Computed values

| crystal | space group | method | unit cell volume (Z = 2) [Å³] |
|---|---|---|---|
| Mg2ZnO3 | Immm | r²SCAN+rVV10 | 112.4 |